When rhombohedral sodium cerium oxide (Na$_{5}$Ce$_{3}$O$_{8}$) (R$\bar{3}$m) is calculated with r²SCAN+U, the energy above the ground-state hull is 32 meV per atom, the total DOS at the Fermi energy is 0.58 per eV per atom, the γ$_{band}$ is 21.9 mJ/(mol K²) and the volumetric mass density is 4.73 g/cm^3. We ran PBEsol+DMFT on the (100) surface of Y2Cu2O5 (C2/m) (11.5 Å film) and found that its electronic specific heat coefficient is 14.832 mJ/(mol K²). When orthorhombic Sr$_{2}$AuGe$_{2}$Si (Fmmm) is calculated with r2SCAN, the energy above the ground-state hull is 2 meV per atom, the cohesive energy is 3.95 eV per atom, the total DOS at the Fermi energy is 0.13 per eV per atom, the γ$_{band}$ is 1.92 mJ/(mol K²), the volumetric mass density is 6.16 g/cm^3 and the formation energy with SOC is -0.720 eV per atom. We ran r²SCAN, harmonic, at constant volume on monoclinic zirconium dioxide (ZrO2) (C2/m) and found that its molar heat capacity at constant volume at 298 K (harmonic, r²SCAN) is 57.3 J/(mol K). As measured, ZrO2 (phase not stated) has a heat capacity of 56.191 J/(mol K) (single crystal, 298.15 K, calorimetry). When orthorhombic intermetallic Mg$_{2}$Zn$_{2}$In$_{3}$ (Cmmm) is calculated with r2SCAN, the energy above the ground-state hull is 63 meV per atom, the cohesive energy is 1.99 eV per atom, the total DOS at the Fermi energy is 0.35 per eV per atom, the γ$_{band}$ is 5.67 mJ/(mol K²) and the volumetric mass density is 5.85 g/cm^3. We ran r2SCAN on tetragonal magnesium zirconium antimonide (MgZrSb) (P4/nmm) and found that its energy above the ground-state hull is 0.0 meV per atom, its cohesive energy is 3.95 eV per atom, its total DOS at the Fermi energy is 0.24 per eV per atom, its γ$_{band}$ is 1.68 mJ/(mol K²), its volumetric mass density is 5.64 g/cm^3 and its formation energy with SOC is -0.638 eV per atom. We ran PBEsol+DMFT on tetragonal intermetallic PtNi$_{4}$Al$_{5}$ (P4/m) and found that its electronic specific heat coefficient is 10.33 mJ/(mol K²). When tetragonal intermetallic AgGa$_{5}$Sn (P4/mmm) is calculated with r2SCAN, the energy above the ground-state hull is 147 meV per atom, the cohesive energy is 2.76 eV per atom, the total DOS at the Fermi energy is 0.42 per eV per atom, the γ$_{band}$ is 6.93 mJ/(mol K²), the volumetric mass density is 6.84 g/cm^3 and the formation energy with SOC is 0.145 eV per atom. We ran r2SCAN on tetragonal intermetallic Ni$_{2}$RhPt (I$\bar{4}$m2) and found that its energy above the ground-state hull is 20 meV per atom, its cohesive energy is 5.16 eV per atom, its total DOS at the Fermi energy is 0.89 per eV per atom, its γ$_{band}$ is 8.36 mJ/(mol K²), its volumetric mass density is 13.49 g/cm^3 and its formation energy with SOC is -0.057 eV per atom. We ran PBEsol+DMFT on tetragonal nickel silver antimonide (Ni$_{5}$Ag$_{2}$Sb) (I4/mmm) and found that its electronic specific heat coefficient is 22.824 mJ/(mol K²). We ran harmonic phonons in HSE06 (as a correction to r²SCAN's) on trigonal tellurium dioxide (TeO2) (P3$_{2}$21) (element: O) and found that its upper edge divided by lower edge of the lowest-frequency gap in the HSE06 phonon spectrum (set to 1 without a gap) is 1.3, its HSE06 zero-point energy is 63.5 meV per atom, its HSE06 vibrational entropy S$_{vib}$ at 298 K is 70.2 J/(mol K), its heat capacity at 298 K in the harmonic approximation (HSE06) is 57.9 J/(mol K), its O-projected mean phonon frequency ⟨ω⟩ from HSE06 is 422 cm⁻¹ and its average O force constant calculated with the HSE06 hybrid functional is 217 N/m. Measurements on TeO2 (P41212) find a heat capacity of 63.9 J/(mol K) (298 K). Measurements on TeO2 (tetragonal, P41212) find a standard entropy of 70.1 J/(mol K) (298 K). We ran r2SCAN on orthorhombic calcium lanthanum nitride (CaLa$_{2}$N$_{2}$) (Immm) and found that its energy above the ground-state hull is 109 meV per atom, its cohesive energy is 5.02 eV per atom, its total DOS at the Fermi energy is 0.36 per eV per atom, its γ$_{band}$ is 4.20 mJ/(mol K²) and its volumetric mass density is 5.22 g/cm^3.